We ran r2SCAN on Ga12 Ni1 Sc4 [Im-3m] and found that its formation energy from the elements is -0.53 eV per atom.

We ran r2SCAN on Au3 La2 [R-3m] and found that its formation energy from the elements is -0.84 eV per atom.

When La1 Re2 Si2 [Imma] is calculated with r2SCAN, the formation energy from the elements is -0.58 eV per atom.

When Au8 S6 Sn1 [Pna2_1] is calculated with r2SCAN, the formation energy from the elements is -0.09 eV per atom.

We ran r²SCAN+rVV10 on Bi1 Cr1 F6 [R-3] and found that its formation energy from the elements is -2.84 eV per atom.

When Ba1 Ga1 Mg1 Zn2 [Imm2] is calculated with r2SCAN, the formation energy from the elements is -0.27 eV per atom.

We ran r²SCAN+D3(BJ) on Ga1 Mo1 Rh6 [P4/mmm] and found that its formation energy from the elements is -0.34 eV per atom.

We ran r²SCAN+rVV10 on Hg4 S1 Se3 [P-4m2] and found that its formation energy from the elements is -0.22 eV per atom.